Simulation summary

1. LiFe(AsO4)(CO3) (P1): hybrid DFT (HSE06) theoretical band gap 1.43 eV
2. monoclinic AsIF3 (Pc, #7): r2SCAN+rVV10 daylight through a 10 nm film 87 %, width of hyperbolic range 1.54 eV, mean interband ε2 from 800 to 2500 nm 0.07
3. rhombohedral Mg3SrCl8 (R-3m, #166): r2SCAN+rVV10 electron mass (in the ab plane) 0.50 m_e, electron mass (along c) 0.43 m_e
4. single-layer WSSe (S side down)/TaS2: r2SCAN+rVV10 unrelaxed work of separation 0.323 J/m², spacing 3.22 Å, work function of the contact 6.13 eV, change of vacuum level on adding the sheet -1.01 eV